{"formula": "2H-germanium carbide", "xc": "PET-MAD-S 1.6 (machine-learned potential)", "conventional cell volume [Å³]": 47.70, "number of formula units Z": 2, "volume per atom [Å³]": 11.93}
{"formula": "tetragonal WCu4Se5", "sg": "P-421m", "xc": "r2SCAN+rVV10", "conventional cell volume (Z = 4) [Å³]": 837.6, "volume per atom [Å³]": 20.94}
{"formula": "tetragonal CoIr3", "sg": "I4/mmm", "xc": "GGA-PBEsol", "conventional cell volume [Å³]": 105.4, "number of formula units Z": 2}
{"formula": "tetragonal In2PAs", "sg": "P-4m2", "xc": "PET-OMAD-S (machine-learned potential)", "conventional cell volume [Å³]": 214.3, "number of formula units Z": 2}
{"formula": "cubic Zr4C3N", "sg": "Pm-3m", "xc": "PET-OMat-S (machine-learned potential)", "conventional cell volume (8 atoms) [Å³]": 102.6}
{"formula": "Gd4Pt3Tl4", "sg": "P-43m", "xc": "r2SCAN meta-GGA", "conventional cell volume [Å³]": 295.6, "number of atoms in the cell": 11}
{"formula": "Pb2ZrTiO6", "sg": "P4/mmm", "xc": "DFT-LDA", "conventional cell volume (10 atoms) [Å³]": 128.1, "volume per atom [Å³]": 12.81}
{"formula": "beta-manganese(II) pyrovanadate", "xc": "GGA-PBE", "conventional cell volume [Å³]": 277.8, "number of formula units Z": 2}